Ni₂In₃Bi in Fmm2 was studied in r²SCAN, where its unit cell volume equals 461.8 Å³ and its number of atoms in the cell equals 24.